Simulation summary

Calculations on carbon substituting for arsenic (CAs) in tantalum cobalt arsenide (Ta4Co5As5) (I-4, No. 82) (site 8g at 0.09 0.21 0.75, in the growth that favours it most) with r²SCAN with HSE06 band edges yield a formation energy with Fermi level at valence band top (charge +1) of 3.75 eV, a formation energy with Fermi level at valence band top (charge 0) of 4.32 eV and a formation energy with Fermi level at valence band top (charge -1) of 5.41 eV. With r²SCAN+rVV10, we obtain for RbTlAl2Br8 (R-3) an electrons per atom (filled shells, Br 4p) of 5.4 and a band centre from the valence band top (filled shells, Br 4p) of -1.47 eV. With r²SCAN with HSE06 band edges, we obtain for As vacancy in Al5As3S3 (Pmm2) (site 1c at 0.5 0 0.26) (remark: further charges may be stable) a zero phonon line (electron capture at charge +1) of 1.19 eV, a relaxation energy (electron capture at charge +1) of 0.67 eV, a mean phonon energy (electron capture at charge +1) of 21 meV, a lower bound on the Huang Rhys factor (electron capture at charge +1) of 32.4, a classical barrier to nonradiative capture (electron capture at charge +1) of 0.10 eV and an emission peak if radiative (electron capture at charge +1) of 0.53 eV. Calculations on the Hf(0001) [P6_3/mmc]/LaAlO3(110) [Pm-3m] interface with r²SCAN+rVV10 yield a shortest distance across of 2.00 Å and an interface dipole of 1.86 eV. Calculations on a boron vacancy (VB) in Ba2B4Se13 (P2_1/c, No. 14) (site 4e at 0.48 0.73 0.4, in the growth that favours it most) with r²SCAN with HSE06 band edges (remark: further charges may be stable) yield a formation energy with Fermi level in mid gap of 1.41 eV. Calculations on C11H15N5O3 (P-1, No. 2) with hybrid DFT (HSE06) yield a calculated least direct gap of 3.89 eV and a calculated band gap with spin-orbit coupling of 3.89 eV. Calculations on hole-type charge carriers in rock salt PbSe (Fm-3m, No. 225) with HSE06+SOC yield a highest power factor over relaxation time (with a coefficient of at least 100 microvolt per K, 300 K) of 3.8 ×10¹⁰ W/(m K² s) and a highest power factor over relaxation time (with a coefficient of at least 100 microvolt per K, 600 K) of 79 ×10¹⁰ W/(m K² s). Calculations on Na2BeGeAs2 (P3m1, No. 156) with DFT (r2SCAN) yield an electron mass (in the ab plane) of 0.38 m_e and an electron mass (along c) of 0.45 m_e.